Computed values

[PET-OMAD-S (machine-learned potential)] LaAuZn3 in I4mm: heat of formation = -0.42 eV/atom
[r2SCAN] Cu4Pt in C2/m: calculated density = 12.10 g cm⁻³, average nearest-neighbor distance = 2.536 Å, a = 8.150 Å, lattice parameter b = 3.707 Å, c lattice constant = 5.761 Å, angle β between the conventional lattice vectors a and c = 134.9 °
[r2SCAN] Ca2Ni9Zr in R-3m: plasma energy ħω_p = 2.94 eV, v_F,rms = 2.58 ×10⁵ m/s, ρ_0 × λ = 16.0 ×10⁻¹⁶ Ω m², minimum unscreened plasma frequency = 2.77 eV, maximum plasma energy ħω_p = 3.02 eV, ρλ product along the best axis = 15.3 ×10⁻¹⁶ Ω m²
[r2SCAN] CoSi2Tm in Cmcm: color coordinate L* = 69, CIELAB a* (+ red, − green) = 3, CIELAB b* = 0.00, CIELAB chroma = 3
[r²SCAN+U+rVV10] Cl3FFe2 in C2/m: magnetization M = 0.00 μ_B/atom
[r²SCAN+rVV10] ordered Sr0.5Ca1.5Ni in C2/m: single-crystal elastic constant C11 = 39.7 GPa, single-crystal elastic constant C12 = 12.4 GPa, single-crystal elastic constant C13 = 11.1 GPa, single-crystal elastic constant C22 = 52.1 GPa, single-crystal elastic constant C23 = 10.6 GPa, single-crystal elastic constant C33 = 36.8 GPa
[r²SCAN+U+rVV10] Cl4CsKMn in P21/m: heat of formation = -2.00 eV/atom
[r2SCAN] Pb3(SeO3)2I2 in C2/c: [101] hole mass = 0.92 m0, b-axis hole effective mass = 3.5 m0, hole eff. mass (6° from [10−1]) = 7.6 m0
[r2SCAN] RbAsTe2 in R3m: heat of formation = -0.46 eV/atom
[r2SCAN] Ga2Ge3N4 in P1: calculated density = 5.11 g cm⁻³, E_compound − E_competing phases = 172 meV atom⁻¹, energy of cohesion = 4.23 eV/atom
[r²SCAN+rVV10] AgCuHgGeSe4 in I-4: percent change in lattice parameter a per 1% change in volume = 0.28, Δc/c_0 in percent at a ΔV/V_0 of 1% = 0.43
[r2SCAN] Ag2InSe4Te in I-4m2: theoretical band gap with SOC = 0.00 eV
[r2SCAN] Sc6Ag5Bi in Immm: interband contribution to ε_2 at 0.5 eV = 61, interband contribution to ε_2 at 0.75 eV = 25, interband contribution to ε_2 at 1 eV = 17, interband contribution to ε_2 at 1.25 eV = 17, interband contribution to ε_2 at 1.5 eV = 15, interband contribution to ε_2 at 2 eV = 11
[MACE-MPA-0 (machine-learned potential)] In3P2As in I-4m2: isotropic shear modulus μ (Hill approximation) = 26.14 GPa, Young's modulus (Voigt–Reuss–Hill average) = 69.01 GPa, second-order elastic constant C11 = 105.0 GPa, second-order elastic constant C12 = 33.53 GPa, second-order elastic constant C13 = 52.74 GPa, second-order elastic constant C33 = 86.81 GPa
[r²SCAN+rVV10] Rb4InAsCl12 in P4/mmm: volume per atom = 27.1 Å³/atom
[r²SCAN+rVV10] barium thioaluminate in P4/nbm: average on-site force constant of Ba = 68 N/m, average on-site force constant of Al = 218 N/m, average on-site force constant of S = 143 N/m